{"compound": "Cl5HgKMg", "space_group": "C2/c, monoclinic", "method": "r2SCAN+rVV10", "Mg quadrupolar coupling constant CQ (absolute value) [MHz]": 4.60, "Mg NQR frequency ν_NQR (highest line) [MHz]": 1.27}
{"compound": "As2RuSr", "space_group": "P4/nmm, tetragonal", "method": "DFT (r2SCAN)", "Ru quadrupolar coupling constant CQ (absolute value) [MHz]": 53.7, "Ru NQR frequency ν_NQR (highest line) [MHz]": 16.1}